Computed values

According to r2SCAN+rVV10, amorphous tantalum hafnium oxide (Ta0.94Hf0.06O2.47) (remark: a learned potential made the glass) has a cv (harmonic, 100 K) of 0.125 kJ/(kg K), a cv (harmonic, 150 K) of 0.183 kJ/(kg K), a cv (harmonic, 200 K) of 0.228 kJ/(kg K), a cv (harmonic, 250 K) of 0.263 kJ/(kg K), a cv (harmonic, 300 K) of 0.289 kJ/(kg K) and a cv (harmonic, 400 K) of 0.324 kJ/(kg K).
At the DFT-HSE06 level, cubic CdPo (space group F-43m, cubic) shows a formation energy per atom of -0.42 eV atom⁻¹.
At the DFT-r2SCAN level, rhombohedral ZrWMoO8 (space group R3, rhombohedral) shows an average net Bader charge per Zr atom of 2.78 e, an average net Bader charge per W atom of 3.05 e, an average net Bader charge per Mo atom of 2.82 e and an average net Bader charge per O atom of -1.08 e.
According to DFT-r2SCAN, monoclinic Lu2Mo3O12 (space group C2/c, monoclinic) (temp. 600 K) has a lattice thermal conductivity along the a axis within a single 100 nm grain of 1.1 W/mK, an intragrain lattice thermal conductivity along b for a grain size of 100 nm of 1.2 W/mK and a lattice contribution to the thermal conductivity along c within one grain of size 100 nm of 1.1 W/mK.
At the HISS level, cubic PtGe (space group P2_13, cubic) shows a wavenumber of the lowest-lying optical phonon at the Brillouin zone centre (negative if imaginary) of 14.97 cm⁻¹.
According to r2SCAN+rVV10 shifted to the HSE06 gap, rhombohedral CsScSe2 (space group R-3m, rhombohedral) has a theoretical absorption onset energy minus bandgap of 0.78 eV, a threshold energy for direct absorption of 10 per micrometer of 3.03 eV, an α_dir(589 nm) of 0.00 per μm and a theoretical maximum power conversion efficiency of a 0.5 μm thick solar cell from direct absorption of 3.7 %.
According to r2SCAN+rVV10 with HSE06 band edges, R-3 CaPdF6(01-12) on Pnnm RuAs2(010) has a barrier height for holes going from the film to the substrate of -3.39 eV and a barrier height for electrons going from the substrate to the film of 0.05 eV.
At the r2SCAN+U+rVV10 level, triclinic Na2Ni(C5O5)2·6H2O (space group P-1, triclinic) shows a 24 component of the elastic stiffness tensor in Voigt notation of 22.7 GPa, a 25 component of the elastic stiffness tensor in Voigt notation of 0.3 GPa, a 26 component of the elastic stiffness tensor in Voigt notation of 8.6 GPa, a 34 component of the elastic stiffness tensor in Voigt notation of 1.8 GPa, a 35 component of the elastic stiffness tensor in Voigt notation of -6.2 GPa and a 36 component of the elastic stiffness tensor in Voigt notation of 4.8 GPa.
According to r2SCAN+rVV10 shifted to the HSE06 gap, C14H16CdN10O8 (space group P-1) has a threshold energy for direct absorption of 1 per micrometer of 4.21 eV, a theoretical absorption onset energy minus bandgap of 0.21 eV, a threshold energy for direct absorption of 10 per micrometer of 4.22 eV, an α_dir(589 nm) of 0.00 per μm and a theoretical maximum power conversion efficiency of a 0.5 μm thick solar cell from direct absorption of 0.0 %.
At the optB88-vdW level, the (1 1 0) face of tetragonal La3Cu (space group P4/mmm, tetragonal) (7.7 Å thick film) shows a work function of 3.00 eV.
At the DFT-r2SCAN level, Sr2BeO3 (space group Cmce) shows a hull distance of 15 meV atom⁻¹, a cohesion energy of 5.62 eV atom⁻¹ and a density of 4.85 g/cm^3.
At the DFT-r2SCAN level, triclinic BaAg2VSeS3 (space group P1, triclinic) (remark: without LO-TO splitting) shows a highest optical phonon frequency at Γ of 428 cm⁻¹.
At the DFT-PBEsol level, Al2S3 (space group R-3) (remark: without LO-TO splitting) shows a highest optical phonon frequency at Γ of 453 cm⁻¹.
At the r2SCAN+rVV10 with HSE06 band edges level, the cubic NaF (100)/orthorhombic Cs2S3 (110) heterojunction shows a barrier height for holes going from the film to the substrate of -4.33 eV and a barrier height for electrons going from the substrate to the film of 2.08 eV.
According to DFT-r2SCAN, monoclinic Ta8Nb2Au (space group C2/m, monoclinic) has a 5d-projected electron count per Ta site in the occupied bands of 4.0, a band center ε_5d − EF of occupied Ta states of -1.87 eV, a 4d-projected electron count per Nb site in the occupied bands of 4.3, a band center ε_4d − EF of occupied Nb states of -1.84 eV, a 5d-projected electron count per Au site in the occupied bands of 9.4 and a band center ε_5d − EF of occupied Au states of -5.75 eV.
According to DFT-r2SCAN, the (0 0 1) face of tetragonal ZrCuSiAs (space group P4/nmm, tetragonal) (terminated by As over Zr) has a work function of 5.17 eV.
According to DFT-r2SCAN, rhombohedral Sr3Cu2Al7 (space group R-3m, rhombohedral) has a Sr 4d PDOS at EF (states/eV/Sr atom) of 0.44, a Cu 3d PDOS at EF (states/eV/Cu atom) of 0.080 and an Al 3p PDOS at EF (states/eV/Al atom) of 0.35.
At the DFT-r2SCAN level, amorphous Sb47Te53 (remark: a learned potential made the glass) shows a zero-frequency dielectric constant of 39.695.
At the r2SCAN+U level, rhombohedral PbCo3(CO3)4 (space group R32, rhombohedral) shows an average volume per atom of 10.7 Å^3/atom.
According to DFT-PBEsol, Rb2ZnF2I2 (space group I4/mmm) has a K0 of 17 GPa.
At the DFT-r2SCAN level, tetragonal LaCu6P2 (space group P4/mmm, tetragonal) shows a 11 component of the elastic stiffness tensor in Voigt notation of 213 GPa, a 12 component of the elastic stiffness tensor in Voigt notation of 31.9 GPa, a 13 component of the elastic stiffness tensor in Voigt notation of 100 GPa, a 33 component of the elastic stiffness tensor in Voigt notation of 132 GPa, a 44 component of the elastic stiffness tensor in Voigt notation of 52.9 GPa and a 66 component of the elastic stiffness tensor in Voigt notation of 31.1 GPa.
At the DFT-HSE06 level, CeYBr6 (space group C2/m) shows a theoretical minimum vertical gap between the valence and conduction bands of 4.31 eV.
According to DFT-HSE06, monoclinic FrMoBr6 (space group C2/c, monoclinic) has a theoretical minimum vertical gap between the valence and conduction bands of 1.00 eV.
According to DFT-r2SCAN, DyPtP (space group P-6m2) has a 11 component of the elastic stiffness tensor in Voigt notation of 252 GPa, a 12 component of the elastic stiffness tensor in Voigt notation of 162 GPa, a 13 component of the elastic stiffness tensor in Voigt notation of 84.7 GPa, a 33 component of the elastic stiffness tensor in Voigt notation of 163 GPa and a 44 component of the elastic stiffness tensor in Voigt notation of 56.7 GPa.
According to vdW-DF, tetragonal CdSn4Se5 (space group I4/m, tetragonal) has a harmonic mean of the directional hole effective masses of 0.282 m0.
According to DFT-r2SCAN, orthorhombic Sr2NiRhGa4 (space group Amm2, orthorhombic) has a K0 of 63 GPa.
According to r2SCAN+rVV10, tetragonal Sr3SiO5 (space group I4/mcm, tetragonal) has a shear modulus G of 60 GPa and a Young's modulus of elasticity of 150 GPa.
At the DFT-r2SCAN level, tetragonal Hf5Rh3 (space group P4/mmm, tetragonal) shows a 5d-projected electron count per Hf site in the occupied bands of 3.0, a band center ε_5d − EF of occupied Hf states of -2.27 eV, a 4d-projected electron count per Rh site in the occupied bands of 8.3 and a band center ε_4d − EF of occupied Rh states of -3.26 eV.
At the DFT-r2SCAN level, orthorhombic TaWMo (space group Amm2, orthorhombic) shows an a-axis length of 3.200 Å, a b-axis length of 4.524 Å, a c lattice constant of 13.59 Å, a density of 15.56 g/cm^3 and an average nearest-neighbor distance of 2.755 Å.
According to DFT-PBEsol, monoclinic Cs2CaCd2S4 (space group C2/m, monoclinic) has an ε(0) of 11.6.
According to HSE06+BSE, Ag2ScF5 (space group Immm) has an exciton binding energy (lowest direct state) of 1.398 eV.
At the DFT-HSE06 level, chalcopyrite CdSiAs2 shows a m*_DOS,h (HSE06) of 0.29 m0, a valence-band Nv*K* at the HSE06 level of 1.0, a smallest principal hole effective mass (HSE06) of 0.18 m0, a largest principal hole effective mass (HSE06) of 0.45 m0, a smallest HSE06 direct gap between the top two valence bands near the band edge of 0.20 eV and an assured valence-band Fermi surface complexity factor Nv*K* from HSE06 of 1.0.